Calculated properties

Ti4Ni2O [Fd-3m], (100) surface by PET-MAD, on structures that it relaxed and DFT didn't (remark: on the TiO side of (100), next to Ti) → dissociation barrier of adsorbed CO (MLIP, on MLIP-relaxed structures) 0.42 eV, dissociative adsorption energy of CO with fragments on neighboring sites, relaxed and evaluated with a machine-learned potential -5.67 eV